Calculated properties

Compound; Space group; Case; Theory; Result
PbRbIO6; P6322; -; DFT-r2SCAN; "vibrational entropy (50 K) 32.4 J/(mol K); vibrational entropy (100 K) 76.5 J/(mol K); vibrational entropy (200 K) 153.0 J/(mol K); vibrational entropy (298 K) 216.0 J/(mol K); vibrational entropy (600 K) 351.0 J/(mol K); vibrational entropy (1000 K) 459.9 J/(mol K)"
IrNiHf; P63/mmc; -; DFT-r2SCAN; "energy above hull 2 meV/atom; cohesive energy 6.81 eV/atom; states at Fermi level 0.54 per eV per atom; unenhanced Sommerfeld coefficient 3.78 mJ/(mol K²); density 16.17 g/cm³; formation energy with spin-orbit coupling -0.767 eV/atom"
Mn2HfC2; P-421m; -; PET-OMat, harmonic, at constant volume, on a structure that the potential relaxed and DFT didn't; harmonic heat capacity at 298 K by a learned potential 96.5 J/(mol K)
AlFeMnW; F-43m; ε_biax = -1% in the (001) plane; PBEsol+DMFT; electronic heat capacity coefficient γ 1.544 mJ/(mol K²)
Zr4VS6Se4; P3m1; -; PBEsol+DMFT; electronic heat capacity coefficient γ 79.20 mJ/(mol K²)
LaRu2GeP; I4mm; +2% biaxial strain in the (001) plane, other dimensions held; PBEsol+DMFT; electronic heat capacity coefficient γ 5.005 mJ/(mol K²)
In2Mo2C; P63/mmc; ε_biax = +1% in the (0001) plane; PBEsol+DMFT; electronic heat capacity coefficient γ 6.055 mJ/(mol K²)
ZnZr3C; Cmcm; -; DFT-r2SCAN; "energy above hull 0.0 meV/atom; cohesive energy 5.83 eV/atom; states at Fermi level 0.62 per eV per atom; unenhanced Sommerfeld coefficient 7.35 mJ/(mol K²); density 6.57 g/cm³"
BiYO3; R3c; -; DFT-r2SCAN; "vibrational entropy (50 K) 14.5 J/(mol K); vibrational entropy (100 K) 40.0 J/(mol K); vibrational entropy (200 K) 89.0 J/(mol K); vibrational entropy (298 K) 128.0 J/(mol K); vibrational entropy (600 K) 207.5 J/(mol K); vibrational entropy (1000 K) 269.0 J/(mol K)"
ZnPd6W; P4/mmm; -; PBEsol+DMFT; electronic heat capacity coefficient γ 6.416 mJ/(mol K²)
Cr3MoMg2C2; P63/mmc; double counting: fixed, bands: pbesol, kelvin: 600; PBEsol+DMFT at 600 K with a fixed double counting; "magnetic ions' share of the states at the poorer edge of the gap by DMFT, taken as 0 if there is no gap or a wide band sets it 0.00 %; electronic heat capacity coefficient by DMFT 48 mJ/(mol K²)"
Sr3Pt7B2; R-3m; -; DFT-r2SCAN; "energy above hull 0.0 meV/atom; cohesive energy 5.65 eV/atom; states at Fermi level 0.18 per eV per atom; unenhanced Sommerfeld coefficient 5.0 mJ/(mol K²); density 13.11 g/cm³; formation energy with spin-orbit coupling -0.825 eV/atom"
Fe3La2; P-3m1; (10-10) surface plane, 7.0 Å thick; PBEsol+DMFT; electronic heat capacity coefficient γ 80.85 mJ/(mol K²)
Ga2La3Ge2; C2/m; -; DFT-r2SCAN; "energy above hull 29 meV/atom; cohesive energy 4.48 eV/atom; states at Fermi level 0.53 per eV per atom; unenhanced Sommerfeld coefficient 8.82 mJ/(mol K²); density 6.41 g/cm³"
cadmium orthovanadate (Cd3V2O8); C2/m; -; r²SCAN+U, harmonic; "ratio of the lowest phonon gap's upper edge to its lower (1 if there is no gap) by r2SCAN+U 1.45; zero-point energy by r2SCAN+U 65.1 meV per atom; vibrational entropy at 298 K by r2SCAN+U 289 J/(mol K)"
Ni5Pd; P-3m1; -; PBEsol+DMFT; electronic heat capacity coefficient γ 152.58 mJ/(mol K²)